Computed values

Formula; Theory; Work of adhesion W_adh for rigid separation [J m⁻²]; Equilibrium interlayer distance deq [Å]; Work function Φ of the contact [eV]; Sheet-induced vacuum level shift [eV]
SnS2 monolayer/Ag (110) interface; r2SCAN+rVV10; 0.979; 2.223; 4.151; 0.918
MoSe2 monolayer/Td-WTe2 interface; r2SCAN+rVV10; 0.274; 3.49; 4.59; 0.0837
PtS2 monolayer/RuO2 (110) interface; r2SCAN+rVV10; 0.395; 2.319; 5.471; 0.157
WSe2 monolayer/RhTe2 interface; r2SCAN+rVV10; 0.318; 3.44; 5.18; -0.425
phosphorene monolayer/CuZn (110) interface; r2SCAN+rVV10; 1.01; 2.50; 4.70; 0.000716
monolayer PtSe2 on Bi(01-12); r2SCAN+rVV10; 0.409; 3.29; 4.16; 0.575